Simulation summary

PBEsol+DMFT gives La₂Ni₄Sb₂CN (#12) a max. long-lived d moment (PM state) of 0.101 μ_B, a max. d-shell μ_inst of 1.038 μ_B and a quasiparticle mass enhancement of 1.294.